Calculated properties

r2SCAN+rVV10 with HSE06 band edges predicts that P61 In2Se3(10-10) on Fm-3m Li2S(111) has a valence band step from Li$_2$S to In$_2$Se$_3$ of 0.874 eV and a conduction band step from Li$_2$S to In$_2$Se$_3$ of -1.59 eV.